Calculated properties

Crystal	Symmetry	Method	Result
Pt1 Zn3	I4/mmm	HSE06	unit cell volume (8 atoms) 114.0 Å³
Pt2 Ta1	Cmcm	r2SCAN	unit cell volume (12 atoms) 193.4 Å³
N2 Nb1 Ti1	P4/mmm	HSE06	unit cell volume (Z = 1) 39.78 Å³
Si1 Sn3	F-43m	r2SCAN	unit cell volume 1998 Å³; number of atoms in the cell 64; volume per atom 31.22 Å³